First-principles data

[DFT (r2SCAN)] Ti4TaN4 in I4/m, (110) surface, ending in TiN over TiN and Ta: work function = 2.93 eV